{"formula": "ordered In0.8Al0.2P0.8As0.2", "sg": "I-4m2", "xc": "PET-OMAD-S (machine-learned potential)", "bulk modulus B [GPa]": 66}